TaMoSe₄ (space group P6̄m2) | rev-vdW-DF2 | density ρ 7.76 g/cm³ | E_compound − E_competing phases 19 meV per atom | DOS at the Fermi level 0.47 per eV per atom
YHf₂N₃ (space group P3̄m1) | r2SCAN | density ρ 10.87 g/cm³ | E_compound − E_competing phases 16 meV per atom | cohesive energy (E_coh) 7.14 eV/atom | DOS at the Fermi level 0.25 per eV per atom
BiCuF5 (space group C2/c) | r2SCAN | density ρ 5.64 g/cm³
La₉ErO₁₅ (space group P1) | HSE06 | density ρ 6.88 g/cm³ | E_compound − E_competing phases 37 meV per atom
RhB (space group P6̄m2) | r2SCAN | density ρ 9.09 g/cm³ | cohesive energy (E_coh) 6.07 eV/atom | DOS at the Fermi level 0.352 per eV per atom
Fe-Si-B metallic glass (17 at.% Si and 15 at.% B, balance Fe) | r2SCAN (remark: a learned potential made the glass) | density ρ 6.795 g/cm³ | average coordination number 11.92 | mean bond length ⟨d⟩ 2.483 Å | formation energy per atom (E_form) -0.050 eV/atom
Nb₂B (space group P4₂/mnm) | r2SCAN | density ρ 7.11 g/cm³ | E_compound − E_competing phases 306 meV per atom | cohesive energy (E_coh) 6.64 eV/atom | DOS at the Fermi level 0.46 per eV per atom
SrYRu₂Si₂ (space group P4mm) | r2SCAN | density ρ 5.600 g/cm³ | mean distance to the closest neighbouring atom 2.632 Å | cell length a 4.227 Å | c-axis lattice parameter 7.217 Å | average nearest-neighbor distance at the 10-coordinate Sr site 3.333 Å
a-Ta-Bi-O (cation ratio Ta:Bi = 80:20) | r²SCAN+rVV10 (remark: a learned potential made the glass) | density ρ 7.81 g/cm³
NaLiGa₂Te₄ (space group I4̄) | r²SCAN+rVV10 | density ρ 4.46 g/cm³ | E_compound − E_competing phases 31 meV per atom | cohesive energy (E_coh) 3.04 eV/atom
K3HSe2O8 (space group C2/m) | r2SCAN | density ρ 3.11 g/cm³ | E_compound − E_competing phases -2 meV per atom | cohesive energy (E_coh) 3.71 eV/atom
Fe₃CoAs₄ (space group Pm) | r2SCAN | density ρ 7.87 g/cm³ | E_compound − E_competing phases 61 meV per atom | cohesive energy (E_coh) 3.89 eV/atom | DOS at the Fermi level 0.34 per eV per atom
Sr₄Ti₅Si₄O₂₂ (space group C2/m) | r2SCAN | density ρ 4.11 g/cm³ | E_compound − E_competing phases -8 meV per atom | cohesive energy (E_coh) 6.51 eV/atom
amorphous tin zinc tungsten oxide (Sn₀.₆₅Zn₀.₂₂W₀.₁₃O₁.₉₁) | r²SCAN+rVV10 (remark: a learned potential made the glass) | density ρ 6.51 g/cm³
a-Ge₂PSe₇ | r²SCAN+rVV10 (remark: a learned potential made the glass) | density ρ 4.01 g/cm³
amorphous As29Sb22Se30Te19 | r²SCAN+rVV10 (remark: a learned potential made the glass) | density ρ 5.21 g/cm³
Sc2FeRh (space group Fm-3m) | r2SCAN | density ρ 6.39 g/cm³ | cohesive energy (E_coh) 4.96 eV/atom
TeSeO (space group P21/m) | r²SCAN+rVV10 | density ρ 5.98 g/cm³
Ni₃TiS₄ (space group P4̄3m) | r2SCAN | density ρ 3.91 g/cm³
KCuHfS₃ (space group Cmcm) | r2SCAN | density ρ 4.89 g/cm³ | E_compound − E_competing phases -74 meV per atom | cohesive energy (E_coh) 4.81 eV/atom
TiTa₃ (space group Fm3̄m) | r2SCAN | density ρ 13.73 g/cm³ | E_compound − E_competing phases 62 meV per atom | cohesive energy (E_coh) 7.08 eV/atom | DOS at the Fermi level 1.37 per eV per atom
Cu5Te2S2 (space group C2/m) | r2SCAN | density ρ 6.02 g/cm³
amorphous Si2N2O | r²SCAN+rVV10 (remark: a learned potential made the glass) | mass density 2.84 g/cm³
rorisite (CaClF) | r2SCAN | density ρ 3.06 g/cm³ | E_compound − E_competing phases -28 meV per atom | cohesive energy (E_coh) 4.94 eV/atom
Fe₁₃Ge₃ (space group Pm3̄m), +1.5% biaxial strain parallel to (001) | PBEsol | density ρ 8.708 g/cm³ | mean distance to the closest neighbouring atom 2.434 Å | d_min(Fe–first shell) 2.422 Å | largest Fe–ligand distance in the first coordination shell 2.468 Å | strain along the (001) plane normal -1.938 %
a-Te-Se-Ge (38 at.% Se and 17 at.% Ge, balance Te) | r²SCAN+rVV10 (remark: a learned potential made the glass) | density ρ 4.96 g/cm³
Mg5Fe3H20 (space group I-4) | r2SCAN | density ρ 2.61 g/cm³ | E_compound − E_competing phases 44 meV per atom | cohesive energy (E_coh) 2.69 eV/atom
Sr₃P₂ (space group I4̄2d) | r²SCAN+rVV10 | density ρ 3.59 g/cm³ | E_compound − E_competing phases -24 meV per atom | cohesive energy (E_coh) 3.86 eV/atom; vs lab value: Sr3P2 (phase not stated): density 2.68 g/cm³
Pt₂S₃ (space group R3̄m) | optB86b-vdW | density ρ 9.02 g/cm³ | E_compound − E_competing phases 48 meV per atom | DOS at the Fermi level 0.23 per eV per atom
LiNiBeSi (space group F4̄3m) | r²SCAN+rVV10 | density ρ 4.25 g/cm³ | E_compound − E_competing phases 48 meV per atom | cohesive energy (E_coh) 4.15 eV/atom | DOS at the Fermi level 0.23 per eV per atom
MgPdGa₆ (space group C2/m) | r2SCAN | density ρ 6.40 g/cm³
Na₃Li₉Ag₆BiSb₅ (space group P4̄m2) | r2SCAN | density ρ 5.72 g/cm³ | E_compound − E_competing phases 28 meV per atom | cohesive energy (E_coh) 2.53 eV/atom